Computed values

tetragonal Ru-Sn compound RuSn2 (No. 140) by PBEsol => unit-cell volume (Z = 4) 230.7 Å³